First-principles data

r²SCAN gives Sc3PdPt2 (space group P4/mmm) a unit-cell volume of 106.6 Å³, a number of atoms in the cell of 6 and a volume per atom of 17.77 Å³.